Computed values

O6Sr3W (P2_1/c, No. 14)
functional: r²SCAN with HSE06 band edges
remark: only lower bounds
n-type doping limit below the CBM: 0.26 eV

DyLi3Sb2 (P-3m1, No. 164)
functional: r²SCAN with HSE06 band edges
n-type doping limit below the CBM: -0.62 eV